First-principles data

According to PBEsol+DMFT, orthorhombic Nb2Si2CGe3 (Cmm2, orthorhombic) (same cell size and shape as Pb2Si2CGe3) has a coefficient of the T-linear term in the electronic heat capacity of 19.064 mJ/(mol K²).
According to r2SCAN+rVV10, amorphous Si48B30Al14Sr8 oxide (remark: a learned potential made the glass) has a vibrational entropy at room temperature of 1.77 k_B per atom and an E_ZPE of 107 meV per atom.
At the r2SCAN level, tetragonal Cu4Zn5 (I4/mmm, tetragonal) shows a convex hull distance ΔE_hull of 35 meV per atom, an E_coh of 2.63 eV/atom, a DOS at the Fermi level of 0.22 per eV per atom, a bare electronic specific heat coefficient γ of 4.68 mJ/(mol K²) and a density ρ of 8.50 g/cm3.
According to PBEsol+DMFT, Cr2C (Pnnm) has a coefficient of the T-linear term in the electronic heat capacity of 8.676 mJ/(mol K²).
At the PBEsol+DMFT level, tetragonal Mo7Pt (P4/mmm, tetragonal) shows a coefficient of the T-linear term in the electronic heat capacity of 24.304 mJ/(mol K²).
At the r2SCAN level, orthorhombic TiMn5Co6 (Immm, orthorhombic) shows a convex hull distance ΔE_hull of 32 meV per atom, an E_coh of 4.32 eV/atom, a DOS at the Fermi level of 0.60 per eV per atom, a bare electronic specific heat coefficient γ of 16.9 mJ/(mol K²) and a density ρ of 7.94 g/cm3.
According to PET-OMAD-S (machine-learned potential), trigonal BaSrAg2As2 (P-3m1, trigonal) has a standard entropy at 298.15 K of 262.32 J/(mol K).
According to PBEsol+DMFT, NbPtS4 (P2/m) has a coefficient of the T-linear term in the electronic heat capacity of 12.426 mJ/(mol K²).
At the r2SCAN level, triclinic BiFeOTe2 (P1, triclinic) shows a convex hull distance ΔE_hull of 271 meV per atom, an E_coh of 3.32 eV/atom, a DOS at the Fermi level of 0.30 per eV per atom, a bare electronic specific heat coefficient γ of 3.50 mJ/(mol K²), a density ρ of 7.67 g/cm3 and a ΔEf with SOC of -0.389 eV/atom.
According to PBEsol+DMFT, orthorhombic Zr6TiV3Ag2 (Pmm2, orthorhombic) has a coefficient of the T-linear term in the electronic heat capacity of 63.05 mJ/(mol K²).
At the PBEsol+DMFT level, orthorhombic PtCo5Al6 (Cmmm, orthorhombic) (pressure: 8 GPa) shows a coefficient of the T-linear term in the electronic heat capacity of 34.24 mJ/(mol K²).
At the PBEsol+DMFT level, orthorhombic Sn2Mo2CGe3 (Pmm2, orthorhombic) shows a coefficient of the T-linear term in the electronic heat capacity of 14.992 mJ/(mol K²).